First-principles data

Crystal  Space group  Functional  Result
SrIr2Ga2B  P4/mmm  r2SCAN meta-GGA  volume of the unit cell (6 atoms) 101.3 Å³
P4O6Se  P2_1/c  r²SCAN+rVV10  volume of the unit cell (Z = 4) 702.7 Å³
Ga2NSb  P3m1  DFT-LDA  unit cell volume 212.7 Å³; number of formula units Z 3
C14H12CuN8S2  C2/c  r²SCAN+rVV10  unit-cell volume (Z = 4) 1572 Å³; volume per atom 10.62 Å³
Y2ZnGe  C2/m  PET-OMat-S (machine-learned potential)  conventional cell volume (8 atoms) 180.3 Å³
As2Sb2SeTe5  R3m  PBE+D3(BJ)  cell volume (hexagonal axes) 849.1 Å³; number of formula units Z 3
TiNbSiGe  Cm  r2SCAN meta-GGA  volume of the unit cell (Z = 2) 126.2 Å³
TlCdPuTe3  Cmcm  r²SCAN+rVV10  conventional cell volume (Z = 4) 803.5 Å³; volume per atom 33.48 Å³
ordered PbS0.2Se0.8  R3m  SCAN  cell volume V (hexagonal axes, 30 atoms) 1095 Å³
Y2FeSn4  Amm2  r2SCAN meta-GGA  unit-cell volume (14 atoms) 342.3 Å³; volume per atom 24.45 Å³
MgVMo3N6  P6_322  r2SCAN meta-GGA  unit cell volume (22 atoms) 221.1 Å³
Pb7Si  R3m  DFT (PBEsol)  conventional cell volume (hexagonal axes, Z = 3) 916.8 Å³
WMoCSi  P3m1  rSCAN  unit-cell volume (4 atoms) 49.89 Å³
PtGe2 (platinum digermanide)  Pnnm  r²SCAN+rVV10  unit cell volume (Z = 2) 105.0 Å³
LaAgSeS  P3m1  SevenNet-0 (machine-learned potential)  conventional cell volume (12 atoms) 332.9 Å³
MgZn3Po4  P-43m  r²SCAN+SOC  unit cell volume 267.0 Å³; number of formula units Z 1; volume per atom 33.37 Å³
Cs3RbBr4  Im-3m  PET-MAD-S 1.6 (machine-learned potential)  cell volume 630.2 Å³; number of formula units Z 2
BaCaAl8  Cmmm  DFT (PBE)  conventional cell volume (20 atoms) 451.2 Å³; volume per atom 22.56 Å³
HgCdTe2  P42/m  r²SCAN+rVV10  unit cell volume 281.0 Å³; number of formula units Z 2
Li2HN  R3m  r²SCAN+rVV10  unit cell volume (hexagonal axes, Z = 3) 97.74 Å³
Zr6CN5  C2/m  vdW-DF2  unit-cell volume (24 atoms) 314.3 Å³; volume per atom 13.09 Å³
TlInSe2  R3m  r2SCAN meta-GGA  unit cell volume (hexagonal axes) 327.2 Å³; number of formula units Z 3
W2Ir9Pd  P4/mmm  r2SCAN meta-GGA  unit cell volume (Z = 1) 173.5 Å³
ScOF (scandium oxyfluoride)  Pmmn  r²SCAN+rVV10  unit cell volume 68.88 Å³; number of atoms in the cell 6; volume per atom 11.48 Å³